Calculated properties

| Crystal | Space group | System | Method | Remark | Result |
|---|---|---|---|---|---|
| cubic Sc$_4$P$_3$S | #221 | - | r2SCAN meta-GGA | metallic, and in good metals electrons carry most of the heat | K/G 1.40; longitudinal wave speed c$_L$ 7.74 km s⁻¹; shear sound velocity 4.68 km s⁻¹; average speed of sound 5.18 km s⁻¹; θ$_D$ 583 K; theoretical minimum κ$_L$ 1.4 W/mK |
| WS$_2$ monolayer contacted by 1T-TaSe$_2$ | - | - | r2SCAN+rVV10 | - | W$_{ad}$ (unrelaxed) 0.297 J/m2; vertical separation d$_z$ at the interface 3.363 Å; work function Φ of the contact 4.829 eV |
| hexagonal W$_2$Rh$_3$Co$_3$ | #187 | neutral hydrogen at an interstitial site, simulation box of 24 atoms | DFT (PBEsol) | - | maximum atomic displacement in the host lattice 0.049 Å |
| 1T-titanium disulfide | - | niobium-on-titanium substitution, in the growth environment that most promotes this defect | r2SCAN+rVV10 with HSE06 band edges | - | defect formation energy at mid-gap 0.29 eV |
| tetragonal SrMg$_2$InSn | #107 | [110], [001] shear strain component = +1.8% | HSE06 hybrid DFT | - | lowest optical phonon frequency at Γ (imaginary shown as negative) 72.43 cm⁻¹ |
| rhombohedral Pb$_2$SeS | #166 | - | r2SCAN + spin-orbit coupling | - | SOC-induced valence-band spin splitting 0.00 meV; coefficient α of the SOC-induced valence-band spin splitting 0.00 eV Å; spin splitting of the conduction band 0.00 meV; SOC-induced spin-splitting parameter α (conduction band) 0.00 eV Å |
| triclinic VSb$_3$C$_8$N$_8$H$_{20}$F$_{24}$ | #1 | - | r2SCAN+rVV10 | - | ΔH$_f$ -1.3 eV atom⁻¹ |
| tetragonal Mo$_2$GeSi$_3$ | #99 | - | DFT (PBEsol) | - | lowest optical phonon frequency at Γ (imaginary shown as negative) 164.9 cm⁻¹; phonon contribution to the basal-plane electrical resistivity at room temperature 20.01 μΩ-cm; ρ$_c$ (phonon-limited, 300 K) 14.14 μΩ-cm; electron-phonon coupling parameter 0.098; mean free path l$_e$ of conduction electrons at room temperature 31.55 nm |
| monoclinic Na$_5$InBr$_6$ | #12 | - | r2SCAN+rVV10 | - | mean atomic volume 28 Å³ per atom |
| half-Heusler HfCoSb | F-43m | - | r2SCANh | - | elastic tensor component C$_{33}$ 314 GPa; elastic tensor component C$_{44}$ 84.1 GPa; elastic tensor component C$_{66}$ 84.1 GPa |
| BaNpMoO6 | C2 | - | r2SCAN+U | - | ΔH$_f$ -2.8 eV atom⁻¹ |
| Ba6Hf5S16 | I4/mmm | holes | r2SCAN + spin-orbit coupling | The undoped crystal's own electrons and holes change the coefficient by 10 μV/K or more up to 10¹⁹ per cm³ at 900 K, and the second set's often at heavier doping and lower temperature too. Those values, of which some even have their sign reversed, hang on the gap, and on giving electrons and holes the same relaxation time. r2SCAN usually makes a gap too narrow. HSE06 gives these bands a gap of 1.32 eV | Seebeck coefficient S at room temperature and doping concentration 1e+18 cm⁻³ 625 uV/K; Seebeck coefficient S at room temperature and doping concentration 1e+19 cm⁻³ 429 uV/K; Seebeck coefficient S at room temperature and doping concentration 1e+20 cm⁻³ 247 uV/K; Seebeck coefficient S at room temperature and doping concentration 1e+21 cm⁻³ 74 uV/K |
| orthorhombic InAlF$_4$ | #26 | - | r2SCAN meta-GGA | - | ΔH$_f$ -3.2 eV atom⁻¹ |
| tetragonal Cu$_2$BeSiTe$_4$ | #121 | nitrogen-on-tellurium substitution, in the growth environment that most promotes this defect | r2SCAN+rVV10 with HSE06 band edges | - | formation energy at the VBM for charge state 0 3.22 eV; formation energy at the VBM for charge state -1 3.26 eV |
| zinc metastannate (ZnSnO$_3$) | - | freestanding sheet, bilayer, 0° twist, O atop O | r2SCAN+D3(BJ) | - | unit cell dimension a 3.243 Å; average distance from each atom to its closest neighbor 2.013 Å; geometric thickness (center to center of the outermost atoms) 11.99 Å; center-to-center interlayer distance 7.628 Å |
| rhombohedral thallium tin trichloride (TlSnCl$_3$) | #148 | neutral missing thallium atom, simulation box of 30 atoms | DFT-LDA | - | M$_{tot}$ per cell 0.999 μ_B; largest atomic spin magnetic moment 0.325 μ_B |
| tetragonal NaPuWO$_4$(SO$_4$) | #82 | - | r2SCAN meta-GGA | - | Pu magnetic moment 4.45 μ_B |
| RbNdMo2O8 | Pbcn | F on O's site, site 8d at 0.23 0.41 0.68 | r2SCAN with HSE06 band edges | - | 300 K emission peak width (FWHM) for capture of a VBM hole by the 0 charge state 0.71 eV |
| cubic PdCu$_4$Ag | #216 | - | r2SCAN meta-GGA | - | volume-normalized absorption cross section of a small nanosphere in water (400–700 nm) 17 μm²/μm³; volume-normalized absorption cross section of a small nanosphere in water (700–1350 nm) 5.7 μm²/μm³ |
| YMg4Rh5 | P4/mmm | - | r2SCAN meta-GGA | - | imaginary part of the dielectric constant due to interband transitions at 3 eV 9.3; imaginary part of the dielectric constant due to interband transitions at 5 eV 6.6 |
| monoclinic Y$_6$BiAs$_2$Te$_3$ | #12 | - | r2SCAN+rVV10 | - | number of electrons in occupied 4d states per Y atom 2.1; number of electrons in occupied 6s states per Bi atom 1.6; E$_F$-referenced center of mass of the occupied Bi 6s partial DOS -11.45 eV; number of electrons in occupied 6p states per Bi atom 3.9; E$_F$-referenced center of mass of the occupied Bi 6p partial DOS -2.82 eV; number of electrons in occupied 4s states per As atom 1.5 |
| orthorhombic La$_{12}$Cu$_5$Al | #71 | - | r2SCAN meta-GGA | - | smallest copper–copper separation d$_{min}$ 2.55 Å; d$_{NN}$(La–Cu) 2.95 Å; d$_{NN}$(La–Al) 3.44 Å |
| a-Si-Al-O-N (cation ratio Si:Al = 68:32, N/(N+O) = 0.49) | - | - | r2SCAN+rVV10 | a learned potential made the glass | constant-volume specific heat (harmonic approximation, 500 K) 0.976 kJ/(kg K); constant-volume specific heat (harmonic approximation, 600 K) 1.04 kJ/(kg K) |
| trigonal HfTi$_2$Zn$_3$ | #164 | - | r2SCAN meta-GGA | - | spectral reflectance R(λ) at 450 nm 47 %; spectral reflectance R(λ) at 550 nm 54 %; spectral reflectance R(λ) at 633 nm 56 %; spectral reflectance R(λ) at 650 nm 56 % |
| monoclinic lithium manganese silicate (Li$_2$MnSiO$_4$) | #7 | 300 K | r2SCAN+U | - | a-axis lattice thermal conductivity of a single 100 nm grain 5.5 W/mK; b-axis κ$_{ph}$ within one 100 nm crystallite 4.2 W/mK; lattice contribution to the thermal conductivity along c within one grain of size 100 nm 4.9 W/mK |
| orthorhombic potassium pentafluoroantimonate(III) (K$_2$SbF$_5$) | #63 | - | r2SCAN shifted to the HSE06 gap | - | n(0) 1.55; electronic part of the relative permittivity (ε$_{el}$) 2.40; refractive index at 589 nm 1.57; Δn(λ → ∞) 0.060; Δn at 589 nm 0.067; V-number 43 |
| monoclinic Cs$_2$NiPdCoS$_4$ | #12 | - | DFT (PBEsol) | doubtful: the gap is so narrow that the bands may be crossed or inverted | calculated band gap 0.0 eV |
| monoclinic barium titanate (BaTiO$_3$) | #15 | 300 K | r2SCAN meta-GGA | - | cubic force at classical thermal amplitudes (% of harmonic) 15; percent 4-phonon contribution to τ⁻¹ of heat-carrying phonons 19; 100 × κ$_C$/(κ$_P$ + κ$_C$) 31 |
| rhombohedral Ba$_3$ScRhO$_6$ | #167 | - | r2SCAN meta-GGA | - | density-of-states mass of conduction electrons 9.0 m₀; 300 K effective density of conduction-band states N$_C$ 6.8e+20 cm⁻³; energy separation to the next conduction band 0.00 eV; effective mass of a hole (m*$_h$) 4.3 m₀; DOS effective mass m*$_{DOS}$ (holes) 7.5 m₀; effective DOS N$_v$ (T = 300 K) 5.1e+20 cm⁻³ |
| orthorhombic CoPt$_2$Cu$_4$ | #71 | - | PBEsol+DMFT | - | largest persistent d-electron local moment in the paramagnet 1.661 μ_B; largest equal-time local magnetic moment of any d shell 1.870 μ_B |
| tetragonal copper aluminum diselenide (CuAlSe$_2$) | #84 | (100) surface plane, outermost layer a half layer of Cu, subsurface Se | r2SCAN+rVV10 | - | outward shift δz of outer Cu atoms with respect to mid-slab -1.42 Å |
| Cs2RbCeCl6 | Fm-3m | - | r2SCAN+U | - | Ce magnetic moment 0.99 μ_B |